Computed values

Compound & Space group & Method & Result \\
\hline
lithium aluminium sulfate (LiAl(SO$_4$)$_2$) & Cm, monoclinic & DFT (r2SCAN) & calculated density 2.63 g/cm^3; cohesive energy per atom 4.82 eV atom⁻¹ \\
SrPbO$_2$ & P2$_1$/m, monoclinic & rev-vdW-DF2 & calculated density 6.92 g/cm^3; energy relative to the most stable decomposition products 24 meV/atom \\